Computed values

At the r2SCAN+rVV10 level, CsCuCl6 (P-1) shows an electron effective mass m* of 5.50 mₑ. At the r²SCAN level, AcBiOS2 (P4/nmm) shows an electron effective mass m* of 0.23 mₑ. According to HSE06, Li2Ta2SeTe3 (P3m1) (at 4 GPa) has an electron effective mass m* of 0.39 mₑ. At the PBEsol level, Sn2TeO5 (P-421c) shows an electron effective mass m* of 2.39 mₑ. At the SCAN level, ordered RbSr0.5Ca0.5As (P-4m2) shows an electron effective mass m* of 0.25 mₑ. According to r²SCAN, CuAg2TaSSe3 (Cm) has an electron effective mass m* of 1.11 mₑ. According to HSE06, Ba2MnP2O8 (C2/m) has an electron effective mass m* of 0.87 mₑ. According to r2SCAN+D3(BJ)-ATM, SrLaLiSSe2 (Cmcm) has an electron effective mass m* of 0.54 mₑ. According to r2SCAN, without spin-orbit coupling, over all directions, Ca3Al2Si3O12 garnet has an electron effective mass m* of 0.64 mₑ. At the r2SCAN+rVV10 level, AuF2 (Immm) shows an electron effective mass m* of 1.70 mₑ. According to r²SCAN, ordered Li2BaAs0.5P1.5 (Amm2) (remark: doubtful) has an electron effective mass m* of 0.39 mₑ. At the r²SCAN level, Pd2Cm2O7 (Fd-3m) shows an electron effective mass m* of 0.91 mₑ. At the r2SCAN+rVV10 level, SrS2 (Immm) shows an electron effective mass m* of 0.37 mₑ. According to r²SCAN, YSeF (P-6m2) has an electron effective mass m* of 0.35 mₑ. At the r²SCAN level, AuScS2 (C2/m) shows an electron effective mass m* of 0.47 mₑ. According to r²SCAN, Bi2MnS4 (C2/m) has an electron effective mass m* of 0.40 mₑ.